First-principles data

Crystal, Symmetry, Case, Functional, Result
In₂Pd₅Ni, "P4/mmm, tetragonal", "double counting: fixed, kelvin: 600", "PBEsol+DMFT at 600 K with a fixed double counting, paramagnetic", paramagnet's gap by DMFT 0.0 eV; paramagnet's largest lasting local moment along one axis by DMFT 0.60 μB; largest instantaneous local moment along one axis by DMFT 1.05 μB
UGeH, "Cmcm, orthorhombic", -, r2SCAN meta-GGA, magnetisation 0.71 T; spin polarisation at Fermi level 50 %
Lu4NO3, Pm-3m, -, DFT-LDA, density of states within about 0.2 eV of the Fermi level 0.287 states/eV per atom
ZnPt₂RhMg₂Y₃, "Amm2, orthorhombic", -, r2SCAN meta-GGA, field gradient Vzz (Mg) -0.81 ×10²¹ V/m²; field gradient's asymmetry (Mg) 0.27; quadrupole coupling size (Mg) 3.90 MHz; highest NQR line (Mg) 1.15 MHz; field gradient Vzz (Rh) -7.44 ×10²¹ V/m²; field gradient's asymmetry (Rh) 0.77
GaAu₈Cu₆, "R3̄, rhombohedral", -, r2SCAN meta-GGA, absorption of a small sphere in water (400 to 700 nm) 26 μm²/μm³; absorption of a small sphere in water (700 to 1350 nm) 1.6 μm²/μm³
MgSrSbF, "P4/nmm, tetragonal", substitutional Li on the Mg site (Li_Mg), r2SCAN with HSE06 band edges, transition level above valence band (0/-1) 0.03 eV; transition level below conduction band (0/-1) 1.65 eV
VTi₂CN₂, "Cm, monoclinic", -, PET-OMat-S (machine-learned potential), shear modulus (Hill average) 150.2 GPa; Young's modulus (Hill average) 377.3 GPa; Poisson's ratio (Hill average) 0.256; longitudinal speed of sound in a polycrystal 9.253 km/s; transverse speed of sound in a polycrystal 5.298 km/s; elastic Debye temperature 822.9 K
MoVSe₂Te₂, "P6̄m2, hexagonal", -, rVV10, computed band gap 0.00 eV